DFT results

Calculations on ordered Hf0.75Ti0.25C (Pm-3m, cubic) with DFT-r2SCAN yield a mean atomic volume of 12.0 Å³/atom.

With DFT-r2SCAN, we obtain for Ir3Rh3Sc2 (Pmmm, orthorhombic) a mean atomic volume of 14.9 Å³/atom.

Calculations on Mg6NiPtPd4 (I4/mmm) (+1.6% uniaxial strain along [001], other dimensions held) with DFT-HSE06 yield a theoretical bandgap of 0.00 eV.

Calculations on NiCeNaF6 (P-31c, trigonal) with r²SCAN+U yield a Ni–F nearest-neighbor distance of 2.01 angstrom, a Ce–F nearest-neighbor distance of 2.32 angstrom and a Na–F nearest-neighbor distance of 2.32 angstrom.

With r²SCAN+U+rVV10, we obtain for MnTl2I5 (P1, triclinic) a total spin magnetic moment with spin-orbit coupling of 4.48 μB per formula unit.

With DFT-HSE06, we obtain for substitutional N on the O site in glassy O66.67Ti33.33 (remark: this method failed its lab check; a learned potential made the glass) a std. dev. of the +1/0 charge transition level (above VBM, over sites) of 0.31 eV, a std. dev. of the 0/-1 charge transition level (above VBM, over sites) of 0.16 eV and a std. dev. of the +1/-1 charge transition level (above VBM, over sites) of 0.20 eV.

With r²SCAN+U, we obtain for CsVS2O8 (P-3, trigonal) (calculated at 600 K) a κ_lat (a axis) of 1.5 W/m-K, a lattice thermal conductivity along the b axis of 1.5 W/m-K and a κL along c of 0.68 W/m-K.

With DFT-r2SCAN, we obtain for ZnFe14Mn (Cmmm, orthorhombic) a total magnetic moment per atom of 2.51 Bohr magnetons per atom.

With DFT-r2SCAN, we obtain for substitutional F on the O site in glassy Al25O62.5Si12.5 (averaged over sites) (remark: the same calculation in HSE06 failed its lab check; a learned potential made the glass) a (+/0) thermodynamic transition level above the valence band edge of 3.88 eV, a (0/-) thermodynamic transition level above the valence band edge of 2.60 eV and a (+/-) thermodynamic transition level above the valence band edge of 3.24 eV.

Calculations on Nd2ScRhO6 (P21/c) with DFT-r2SCAN yield an electron density-of-states effective mass of 2.2 m_e, a conduction band effective density of states Nc at 300 K of 8.3e+19 cm⁻³, a splitting between the lowest and second-lowest conduction bands of 0.00 eV, an effective hole mass of 3.9 m_e, a mdh* of 7.0 m_e and an effective valence band density of states (300 K) of 4.6e+20 cm⁻³.

Calculations on NdCsS2 (P63/mmc, hexagonal) (calculated at 600 K) with r²SCAN+rVV10 yield a heat-carrier mean free path (median) of 10 nm, a median group velocity vg of the heat carriers of 2.0 km/s and a τ_median of heat-conducting phonons of 6.0 ps.

With DFT-r2SCAN, we obtain for TiPd6Ag (P4/mmm) a theoretical bandgap of 0.00 eV.

With sX-LDA, we obtain for Xe (P63/mmc, hexagonal) (at 3 GPa) a min. optical phonon freq. at Γ (imag. as negative) of 40.93 cm⁻¹.

Calculations on substitutional Cl on the F site in rutile MgF2 (P42/mnm, tetragonal) (growth conditions giving the lowest defect formation energy) with r²SCAN with HSE06 band edges yield a formation energy at the VBM for charge state +2 of -0.38 eV, a formation energy at the VBM for charge state +1 of -0.38 eV and a formation energy at the VBM for charge state 0 of 1.30 eV.

With DFT-r2SCAN, we obtain for GaAgGe2O6 (C2/c, monoclinic) an electron density-of-states effective mass of 0.36 m_e, a conduction band effective density of states Nc at 300 K of 5.4e+18 cm⁻³, a splitting between the lowest and second-lowest conduction bands of 2.62 eV, an effective hole mass of 7.1 m_e, a mdh* of 7.0 m_e and an effective valence band density of states (300 K) of 4.6e+20 cm⁻³.

Calculations on YPtIn6 (P4/mmm) with DFT-r2SCAN yield an ε1 at 633 nm of -3.4 and an optical dielectric constant (imaginary part, 633 nm) of 32.

Calculations on HgGdCsSe3 (Cmcm, orthorhombic) with r²SCAN+rVV10 yield a Néel transition temperature of 2.9 K, a molecular-field ordering temperature of 7.2 K, a Weiss temperature of -7.9 K, an energy span of the magnon dispersion of 0.53 meV and a highest magnon speed of 0.29 km/s.

With DFT-r2SCAN, we obtain for domeykite (Cu3As) a 3d orbital population per Cu atom (occupied states) of 9.7, a mean energy of the filled copper 3d states measured from the Fermi level of -3.13 eV, a 4s orbital population per As atom (occupied states) of 1.7, a mean energy of the filled arsenic 4s states measured from the Fermi level of -11.87 eV, a 4p orbital population per As atom (occupied states) of 4.2 and a mean energy of the filled arsenic 4p states measured from the Fermi level of -4.32 eV.

With MS2, we obtain for zinc blende BSb a lattice parameter a of 5.241 angstrom.

With DFT-PBEsol, we obtain for Ru3NbTaTi (P4mm, tetragonal) a mean atomic volume of 15.1 Å³/atom.

With DFT-r2SCAN, we obtain for InNi4Sr2Sb3 (P-4m2, tetragonal) a maximum ρλ over the transport axes of 20.4 ×10⁻¹⁶ Ω m².

Calculations on Al2Ag2MgSr (P-3m1, trigonal) with DFT-r2SCAN yield a formation energy of -0.24 eV atom⁻¹.

With r²SCAN+rVV10 with HSE06 band edges, we obtain for a Se-on-Si antisite in SiAs4Se8 (F-43m, cubic) (growth conditions giving the lowest defect formation energy) a formation energy at the VBM for charge state +2 of 1.43 eV, a formation energy at the VBM for charge state +1 of 1.23 eV, a formation energy at the VBM for charge state 0 of 0.51 eV, a formation energy at the VBM for charge state -1 of 1.31 eV and a formation energy at the VBM for charge state -2 of 1.83 eV.

Calculations on YAu3In (Pmmn) with DFT-r2SCAN yield a CIE 1976 lightness of 81, a CIE a* of 2, a b* of 6 and a chroma in the CIE L*a*b* colour space of 6.

With r²SCAN+rVV10, we obtain for AgTaBr6 (C2/m) a me* (4° from [101]) of 0.62 m_e, a me* (6° from [10−1]) of 1.4 m_e and an electron effective mass along [010] of 3.7 m_e.

With DFT-PBEsol, we obtain for Sc2Ni8ZnAu (P-4m2) (2 + 2 superlattice) a mean density of states in a window of roughly ±0.4 eV centred on EF of 0.914 states/eV per atom.

With DFT-r2SCAN, we obtain for tetragonal Nb5Ge3 a formation energy of -0.56 eV atom⁻¹.

Calculations on substitutional Si on the Al site in Al6C3N2 (R-3m, rhombohedral) (growth environment most conducive to this defect, lattice site 6c (0, 0, 0.19)) with r²SCAN with HSE06 band edges (remark: further charges may be stable; Its formation energy is below zero at every Fermi level, so either the crystal takes up this defect in bulk, or a competing phase that would limit it isn't listed) yield a formation energy at the VBM for charge state +1 of -1.32 eV.

Calculations on Sr5OSe4 (I4) with r²SCAN+rVV10 yield a maximum phonon frequency of 337 cm⁻¹, a maximum ωLO(Γ) of 329 cm⁻¹, an average phonon frequency of 133 cm⁻¹, a Debye temperature θD from the average phonon frequency of 255 K, a largest phonon DOS gap of 23 cm⁻¹ and a ZPE of 24.8 meV/atom.

Calculations on AlAgTeSe (I212121, orthorhombic) with r²SCAN + SOC yield an undoped thermopower at 900 K with ∇T along a of -619 uV/K, an undoped thermopower at 900 K with ∇T along b of -656 uV/K and an undoped c-axis Seebeck coefficient at 900 K of -701 uV/K.

Calculations on ZrNaPO5 (C2/c, monoclinic) with DFT-PBEsol yield a formation energy of -2.75 eV atom⁻¹.

With DFT-r2SCAN, we obtain for GaNi6As (P4/mmm, tetragonal) an electronic DOS at the Fermi energy of 0.56 per eV per atom.